When HfTe3 [#11] is calculated with r²SCAN+rVV10, the 5d orbital population per Hf atom (occupied states) is 3.0, the 5s orbital population per Te atom (occupied states) is 1.8, the barycentre of the filled part of the Te 5s band referenced to the Fermi energy is -11.18 eV, the 5p orbital population per Te atom (occupied states) is 4.2 and the barycentre of the filled part of the Te 5p band referenced to the Fermi energy is -2.81 eV.
When Cl6HfKLi [#163] is calculated with HSE06 hybrid DFT, the calculated VBM–CBM gap is 5.8 eV.
We ran DFT-LDA on GaInSe2 [#156] (at 2 GPa) and found that its frequency of the lowest Γ-point optical mode (negative values denote imaginary frequencies) is 25.36 cm⁻¹.
We ran r²SCAN+rVV10 on BaCuN [#131] and found that its magnetic moment is 0.0 Bohr magnetons per atom.